{"formula": "FeOCl-type TiNI", "case": "O on the I site, in equilibrium with the competing phases the host would decompose into", "xc": "r2SCAN+rVV10 with HSE06 band edges", "formation energy with Fermi level at valence band top (charge 0) [eV]": 1.50, "formation energy with Fermi level at valence band top (charge -1) [eV]": 1.51}
{"formula": "orthorhombic ordered InAs0.25P0.75", "sg": "Amm2, #38", "case": "missing As atom, in the growth environment that most promotes this defect", "xc": "r2SCAN+rVV10 with HSE06 band edges", "remark": "further charges may be stable", "formation energy with Fermi level at valence band top (charge +1) [eV]": 1.08, "formation energy with Fermi level at valence band top (charge 0) [eV]": 1.94, "formation energy with Fermi level at valence band top (charge -1) [eV]": 2.62, "formation energy with Fermi level at valence band top (charge -2) [eV]": 4.27}
{"formula": "YInO3", "sg": "P63cm", "case": "Cl on O's site, site 6c at 0.36 0 0.44, in the growth that favours it most", "xc": "r2SCAN with HSE06 band edges", "remark": "further charges may be stable", "formation energy with Fermi level at valence band top (charge +1) [eV]": -1.22, "formation energy with Fermi level at valence band top (charge 0) [eV]": 2.31}
{"formula": "tetragonal BaMgAsF", "sg": "P4/nmm, #129", "case": "missing Ba atom, in the growth environment that most promotes this defect", "xc": "r2SCAN with HSE06 band edges", "remark": "further charges may be stable", "formation energy with Fermi level at valence band top (charge -2) [eV]": 4.50}
{"formula": "monoclinic Al2Se3", "sg": "Cc, #9", "case": "Dy on the Al site, 4a site (0.03, 0.25, 0.5), most favorable growth conditions for the defect", "xc": "r2SCAN+rVV10 with HSE06 band edges", "formation energy with Fermi level at valence band top (charge -4) [eV]": 13.97}
{"formula": "calcium ferrite-type MgAl2O4", "sg": "Pnma", "case": "F on O's site, site 4c at 0.09 0.25 0.57, in the growth that favours it most", "xc": "r2SCAN with HSE06 band edges", "remark": "further charges may be stable", "formation energy with Fermi level at valence band top (charge +1) [eV]": -3.64, "formation energy with Fermi level at valence band top (charge -1) [eV]": 11.04}
{"formula": "monoclinic CuCdAlTe3", "sg": "Cm, #8", "case": "F on the Te site, 2a site (0.83, 0, 0.61), most favorable growth conditions for the defect", "xc": "r2SCAN+rVV10 with HSE06 band edges", "formation energy with Fermi level at valence band top (charge +1) [eV]": 1.90, "formation energy with Fermi level at valence band top (charge 0) [eV]": 2.65, "formation energy with Fermi level at valence band top (charge -1) [eV]": 3.18, "formation energy with Fermi level at valence band top (charge -2) [eV]": 5.32, "formation energy with Fermi level at valence band top (charge -3) [eV]": 6.90}
{"formula": "monoclinic GaAl2Sb3", "sg": "Cc, #9", "case": "missing Al atom, 4a site (0.0, 0.42, 1.0), most favorable growth conditions for the defect", "xc": "r2SCAN+rVV10 with HSE06 band edges", "remark": "further charges may be stable", "formation energy with Fermi level at valence band top (charge +1) [eV]": 2.28, "formation energy with Fermi level at valence band top (charge -1) [eV]": 2.81, "formation energy with Fermi level at valence band top (charge -2) [eV]": 3.34, "formation energy with Fermi level at valence band top (charge -3) [eV]": 4.12}
{"formula": "triclinic Sc11Nb3O24", "sg": "P1, #1", "case": "Fe on the Sc site, 1a site (0.53, 0.28, 0.18), most favorable growth conditions for the defect", "xc": "r2SCAN with HSE06 band edges", "remark": "further charges may be stable", "formation energy with Fermi level at valence band top (charge +3) [eV]": -2.68, "formation energy with Fermi level at valence band top (charge +2) [eV]": -2.17, "formation energy with Fermi level at valence band top (charge +1) [eV]": -1.07, "formation energy with Fermi level at valence band top (charge 0) [eV]": 0.49, "formation energy with Fermi level at valence band top (charge -1) [eV]": 4.02, "formation energy with Fermi level at valence band top (charge -2) [eV]": 8.22}
{"formula": "SrLu2O4", "sg": "Pnma", "case": "F on O's site, site 4c at 0.48 0.25 0.28, in the growth that favours it most", "xc": "r2SCAN with HSE06 band edges", "formation energy with Fermi level at valence band top (charge +1) [eV]": -3.47, "formation energy with Fermi level at valence band top (charge 0) [eV]": 1.80}
{"formula": "tetragonal Mg2B24C", "sg": "P-4n2, #118", "case": "missing C atom, in the growth environment that most promotes this defect", "xc": "r2SCAN with HSE06 band edges", "remark": "further charges may be stable", "formation energy with Fermi level at valence band top (charge -4) [eV]": 12.60}
{"formula": "chalcopyrite MgGeP2", "case": "H interstitial defect, in the growth environment that most promotes this defect", "xc": "r2SCAN with HSE06 band edges", "formation energy with Fermi level at valence band top (charge +1) [eV]": 0.45, "formation energy with Fermi level at valence band top (charge 0) [eV]": 2.22, "formation energy with Fermi level at valence band top (charge -1) [eV]": 3.44}
{"formula": "tetragonal ordered Mg0.4Zn0.6Se0.2S0.8", "sg": "I-4m2, #119", "case": "S on the Se site, in the growth environment that most promotes this defect", "xc": "r2SCAN with HSE06 band edges", "remark": "Its formation energy is below zero at every Fermi level, so either the crystal takes up this defect in bulk, or a competing phase that would limit it isn't listed", "formation energy with Fermi level at valence band top (charge 0) [eV]": -0.19}
{"formula": "monoclinic Al7BN8", "sg": "Cm, #8", "case": "Si interstitial defect, in the growth environment that most promotes this defect", "xc": "r2SCAN with HSE06 band edges", "formation energy with Fermi level at valence band top (charge 0) [eV]": 5.55}
{"formula": "monoclinic Ag2CdGeTe2Se2", "sg": "C2, #5", "case": "In on the Cd site, in the growth environment that most promotes this defect", "xc": "r2SCAN+rVV10 with HSE06 band edges", "formation energy with Fermi level at valence band top (charge +1) [eV]": -0.10, "formation energy with Fermi level at valence band top (charge 0) [eV]": 0.69}
{"formula": "triclinic Ca2(Se2O5)(SeO3)", "sg": "P-1, #2", "case": "S on the O site, 2i, frac. coords. 0.25 0.07 0.96, growth conditions minimizing the defect's E_form", "xc": "r2SCAN with HSE06 band edges", "remark": "further charges may be stable", "formation energy with Fermi level at valence band top (charge +1) [eV]": 3.13, "formation energy with Fermi level at valence band top (charge 0) [eV]": 4.26}
{"formula": "monoclinic BaPd2S4", "sg": "P21/m, #11", "case": "missing Ba atom, in the growth environment that most promotes this defect", "xc": "r2SCAN with HSE06 band edges", "remark": "further charges may be stable", "formation energy with Fermi level at valence band top (charge -2) [eV]": 3.29}
{"formula": "rhombohedral KLaTe2", "sg": "R-3m, #166", "case": "missing La atom, in the growth environment that most promotes this defect", "xc": "r2SCAN+rVV10 with HSE06 band edges", "remark": "further charges may be stable", "formation energy with Fermi level at valence band top (charge +3) [eV]": 1.10, "formation energy with Fermi level at valence band top (charge +2) [eV]": 1.26, "formation energy with Fermi level at valence band top (charge +1) [eV]": 1.67, "formation energy with Fermi level at valence band top (charge 0) [eV]": 3.12, "formation energy with Fermi level at valence band top (charge -1) [eV]": 3.65, "formation energy with Fermi level at valence band top (charge -2) [eV]": 4.37}
{"formula": "SrAg2SiS4", "sg": "I222", "case": "Li on Sr's site, in the growth that favours it most", "xc": "r2SCAN with HSE06 band edges", "formation energy with Fermi level at valence band top (charge 0) [eV]": 0.20, "formation energy with Fermi level at valence band top (charge -1) [eV]": 0.24}
{"formula": "ullmannite-type IrSbSe", "case": "F on the Se site, in the growth environment that most promotes this defect", "xc": "r2SCAN with HSE06 band edges", "remark": "further charges may be stable", "formation energy with Fermi level at valence band top (charge +1) [eV]": 0.94, "formation energy with Fermi level at valence band top (charge 0) [eV]": 2.40, "formation energy with Fermi level at valence band top (charge -1) [eV]": 4.06}
{"formula": "tetragonal K2UO4", "sg": "I4/mmm, #139", "case": "K self-interstitial, in the growth environment that most promotes this defect", "xc": "r2SCAN with HSE06 band edges", "formation energy with Fermi level at valence band top (charge +1) [eV]": -2.09}
{"formula": "tetragonal ordered MgTe0.25Se0.5S0.25", "sg": "P-4m2, #115", "case": "N on the Se site, in the growth environment that most promotes this defect", "xc": "r2SCAN+rVV10 with HSE06 band edges", "remark": "further charges may be stable", "formation energy with Fermi level at valence band top (charge 0) [eV]": 1.74, "formation energy with Fermi level at valence band top (charge -1) [eV]": 2.60}
{"formula": "Li4GeO4", "sg": "Cmcm", "case": "interstitial Li, in the growth that favours it most", "xc": "r2SCAN with HSE06 band edges", "formation energy with Fermi level at valence band top (charge +1) [eV]": -2.55}
{"formula": "monoclinic Ta2PdS6", "sg": "C2/m, #12", "case": "Ti on the Ta site, in the growth environment that most promotes this defect", "xc": "r2SCAN+rVV10 with HSE06 band edges", "formation energy with Fermi level at valence band top (charge 0) [eV]": 0.66, "formation energy with Fermi level at valence band top (charge -1) [eV]": 0.67}
{"formula": "monoclinic AlVO4", "sg": "C2/m, #12", "case": "missing vanadium atom, in the growth environment that most promotes this defect", "xc": "r2SCAN with HSE06 band edges", "formation energy with Fermi level at valence band top (charge 0) [eV]": 6.32, "formation energy with Fermi level at valence band top (charge -1) [eV]": 8.03, "formation energy with Fermi level at valence band top (charge -2) [eV]": 10.89, "formation energy with Fermi level at valence band top (charge -4) [eV]": 17.63}
{"formula": "orthorhombic BaZnF4", "sg": "Cmc21, #36", "case": "K on the Ba site, in the growth environment that most promotes this defect", "xc": "r2SCAN with HSE06 band edges", "remark": "further charges may be stable", "formation energy with Fermi level at valence band top (charge -1) [eV]": 2.38}
{"formula": "monoclinic ordered TiRhSb0.5As0.5", "sg": "Pm, #6", "case": "O on the As site, 1a site (0.25, 0, 0.24), most favorable growth conditions for the defect", "xc": "r2SCAN with HSE06 band edges", "remark": "further charges may be stable", "formation energy with Fermi level at valence band top (charge 0) [eV]": 5.11, "formation energy with Fermi level at valence band top (charge -1) [eV]": 5.45, "formation energy with Fermi level at valence band top (charge -2) [eV]": 6.25, "formation energy with Fermi level at valence band top (charge -3) [eV]": 7.35}
{"formula": "InSbO4", "sg": "P21/c", "case": "interstitial O, in the growth that favours it most", "xc": "r2SCAN with HSE06 band edges", "remark": "further charges may be stable", "formation energy with Fermi level at valence band top (charge +1) [eV]": 2.43, "formation energy with Fermi level at valence band top (charge 0) [eV]": 3.39, "formation energy with Fermi level at valence band top (charge -1) [eV]": 6.51, "formation energy with Fermi level at valence band top (charge -2) [eV]": 9.70}
{"formula": "orthorhombic TlCuThSe3", "sg": "Cmcm, #63", "case": "missing Tl atom, in the growth environment that most promotes this defect", "xc": "r2SCAN+rVV10 with HSE06 band edges", "formation energy with Fermi level at valence band top (charge 0) [eV]": 1.29, "formation energy with Fermi level at valence band top (charge -1) [eV]": 1.32}
{"formula": "stannite Cu2CdGeSe4", "sg": "I-42m", "case": "Cd vacancy, in the growth that favours it most", "xc": "r2SCAN with HSE06 band edges", "remark": "further charges may be stable", "formation energy with Fermi level at valence band top (charge 0) [eV]": 1.72, "formation energy with Fermi level at valence band top (charge -1) [eV]": 1.77, "formation energy with Fermi level at valence band top (charge -2) [eV]": 1.97}
{"formula": "Cd2SeS", "sg": "P3m1", "case": "F on S's site, in the growth that favours it most", "xc": "r2SCAN+rVV10 with HSE06 band edges", "remark": "further charges may be stable", "formation energy with Fermi level at valence band top (charge +1) [eV]": -0.20, "formation energy with Fermi level at valence band top (charge -1) [eV]": 3.05}
{"formula": "monoclinic Cu2CdGeSeS3", "sg": "Cm, #8", "case": "F on the Se site, in the growth environment that most promotes this defect", "xc": "r2SCAN with HSE06 band edges", "remark": "further charges may be stable", "formation energy with Fermi level at valence band top (charge +1) [eV]": 0.47, "formation energy with Fermi level at valence band top (charge -1) [eV]": 2.39}